Task: estimate the revTPSS result for NiAs-type iron(II) telluride (remark: other calculations of this phase find no net moment).
Answer: total magnetic moment 2.04 μB/formula unit

Q: What does PBE give for CrFeB2 [I41md]?
A: The total magnetic moment is 1.90 μB/formula unit.